Calculated properties

compound & space group & functional & result \\
\hline
monoclinic LiVS$_{2}$ & C2/m, no. 12 & LDA (VWN) & density of states within about 0.4 eV of the Fermi energy 0.577 states/eV per atom; highest spin magnetic moment among all atomic sites 0.660 Bohr magnetons \\
trigonal CaRhRuO$_{6}$ & P$\bar{3}$1c, no. 163 & r2SCAN & avg. Bader charge (Ca) 1.68 e; avg. Bader charge (Rh) 1.78 e; avg. Bader charge (Ru) 2.19 e; avg. Bader charge (O) -0.94 e \\